DFT results

Compound & Space group & Case & Theory & Result \\
\hline
Pt$_{2}$Sc$_{2}$O$_{7}$ & Fd-3m & - & r²SCAN & calculated smallest same-k valence-to-conduction gap with SOC 2.46 eV \\
Sc$_{2}$TiSe$_{4}$ & C2/m & - & HSE & calculated E$_{g}$ (direct) 1.46 eV \\
Ag$_{2}$GaAlS$_{4}$ & I-4 & - & r²SCAN & lattice contribution to the thermal conductivity along a at room temperature (Boltzmann transport, r2SCAN functional) 1.04 W/mK; κ$_{L}$ along b at room temperature (r2SCAN, phonon BTE) 1.04 W/mK; lattice thermal conductivity along the c axis at room temperature (BTE, r2SCAN) 0.82 W/mK; Λ at κ$_{cum}$/κ$_{L}$ = 0.5 (r2SCAN phonon BTE, 300 K) 14.6 nm; average LTC at room temperature excluding isotope scattering, from r2SCAN Boltzmann transport calculations 0.97 W/mK; four-phonon scattering rate of heat-carrying phonons normalized to their total rate at room temperature (Boltzmann equation, r2SCAN functional) 32.7 % \\
Al$_{2}$SbAs & P-4m2 & free carriers (electrons) & PBEsol on HSE06 bands & drift mobility μ$_{a}$ along a at room temperature 1700 cm²/Vs; carrier drift mobility in the c direction at room temperature 1600 cm²/Vs \\